Simulation summary

ceria (ceric oxide) was studied in r2SCAN, where its relative energy of the rutile phase equals 167 meV per atom.